First-principles data

When Au2SbSe (Cm, No. 8) is calculated with HSEsol, the cell volume is 169.1 Å³ and the number of atoms in the cell is 8.

When Zr2Ni3Si5 (Ibam, No. 72) is calculated with DFT (r2SCAN), the volume of the unit cell (40 atoms) is 550.8 Å³ and the volume per atom is 13.77 Å³.

When Tl-2212 (Tl2212) is calculated with r²SCAN+U, the conventional cell volume (Z = 2) is 446.4 Å³.

We ran hybrid DFT (HSE06) on Li2Ba2ZrS5 (C2/m) and found that its cell volume (20 atoms) is 467.0 Å³.

When Ag2CdGeTe4 (I-42m, No. 121) is calculated with PET-MAD-S 1.6+D3(BJ) (machine-learned potential), the unit-cell volume is 507.3 Å³, the number of atoms in the cell is 16 and the volume per atom is 31.71 Å³.

When table salt (NaCl) is calculated with PBE0, the unit cell volume (8 atoms) is 180.3 Å³.

We ran DFT-PBEsol on Ti2Co4ZnAl (P4/mmm, No. 123) and found that its volume of the conventional unit cell is 94.52 Å³ and its number of atoms in the cell is 8.

We ran MACE-MPA-0 (machine-learned potential) on iron diantimonide (FeSb2) (Pnnm, No. 58) and found that its unit cell volume (6 atoms) is 121.1 Å³.

We ran GFN1-xTB (tight binding) on Ga2Al2As2PSb (P2) and found that its unit cell volume (8 atoms) is 188.3 Å³.

When WHfSe3Te (P3m1) is calculated with r²SCAN+rVV10, the unit-cell volume is 284.4 Å³ and the number of atoms in the cell is 12.

When Ba2GaSiC6 (P-6m2) is calculated with DFT-PBEsol, the unit cell volume is 162.2 Å³ and the number of atoms in the cell is 10.

We ran PBEsol+D3(BJ) on K2SBr3Cl3 (Fmm2) and found that its unit-cell volume is 915.7 Å³, its number of formula units Z is 4 and its volume per atom is 25.44 Å³.

When InAl4As4Sb (Imm2) is calculated with DFT (r2SCAN), the unit cell volume (20 atoms) is 503.4 Å³.

When sodium triniobate (NaNb3O8) (C2/c, No. 15) is calculated with MACE-MPA-0+D3(BJ) (machine-learned potential), the unit cell volume (Z = 4) is 602.1 Å³.

When MoSi2-type Au2Al (I4/mmm) is calculated with vdW-DF3-opt2, the cell volume V (6 atoms) is 99.05 Å³ and the volume per atom is 16.51 Å³.

When PbWS4 (P1) is calculated with rVV10, the unit-cell volume is 139.1 Å³ and the number of formula units Z is 1.